Within HSE06, the (10-10) surface of BaB12H12 (P31c) (ending in H (out of BH2) over half a plane of H, BH (out of BH2) and BH, from the bulk band edges) is found to have an E_vac − E_CBM of 1.44 eV.
Zn6AuRhBa2 (Fm-3m) was studied in r2SCAN, where its EFG Vzz (Ba) equals 0.00 ×10²¹ V/m², its EFG Vzz (Rh) equals 0.00 ×10²¹ V/m², its EFG Vzz (Au) equals 0.00 ×10²¹ V/m², its EFG Vzz (Zn) equals -13.2 ×10²¹ V/m², its η of the EFG at Zn equals 0.00 and its magnitude of the Zn quadrupole coupling constant equals 38.8 MHz.
Within r2SCAN with HSE06 band edges, the Ta(Na) defect in TaBa3NaO6 (R-3c) (remark: further charges may be stable) is found to have a number of unpaired electrons in the +4 charge state of 0.00, a number of unpaired electrons in the +3 charge state of 1, a number of unpaired electrons in the +2 charge state of 2 and a number of unpaired electrons in the 0 charge state of 2.
BiAu2Sr2Sb (P-6m2) was studied in r2SCAN+rVV10, where its abs. cross section per particle volume (small sphere in water, 400–700 nm) equals 13 μm²/μm³ and its abs. cross section per particle volume (small sphere in water, 700–1350 nm) equals 2.3 μm²/μm³.